Simulation summary

crystal & symmetry & case & functional & result \\
\hline
CaCuSe$_2$O$_6$ & C2/c & - & r²SCAN and HSE06 & ω$_{LO}$,max 877 cm⁻¹ \\
SnSbO$_4$ & Cmmm & - & r2SCAN & frequency of the strongest IR mode 246 cm⁻¹; IR intensity of the most intense mode 913 km/mol; total integrated IR intensity 6039 km/mol; ω$_{LO}$,max 710 cm⁻¹ \\
Al$_3$Ba$_3$P$_5$ & R$\bar{3}$c & (01$\bar{1}$2)-oriented surface, Al termination above P and Ba & r²SCAN+rVV10 & isotropic part of the surface stress tensor (positive for tension) 0.6 N/m \\
Y2CoPt & Amm2 & - & r2SCAN & ρλ product along the least favorable axis 43.7 ×10⁻¹⁶ Ω m² \\
Ga$_2$MgS$_4$ & P$\bar{4}$2m & - & r²SCAN shifted to the HSE06 gap & refractive index extrapolated to infinite wavelength 2.21; electronic part of the relative permittivity (ε$_{el}$) 4.90; refractive index at 589 nm 2.30; Δn (long-wavelength limit) 0.013; Δn at 589 nm 0.018; ν$_d$ 19 \\
Al$_3$MgCa$_2$ & R$\bar{3}$m & tin at the aluminum position, 1/24 substitution & PBEsol & substitution energy E$_{sub}$ -0.55 eV \\
ordered SnS$_{0.25}$Se$_{0.25}$Te$_{0.5}$ & R$\bar{3}$m & - & LDA & compression modulus 55 GPa \\
Cd$_2$GeI$_6$ & R$\bar{3}$m & - & r²SCAN+rVV10 & ΔE$_f$ -0.58 eV per atom \\